Computed values

formula	symmetry	method	unit cell volume [Å³]	number of formula units Z	volume per atom [Å³]
monoclinic AgAs<sub>3</sub>Ge<sub>2</sub>	Cc, monoclinic	r²SCAN	573.6	4	23.90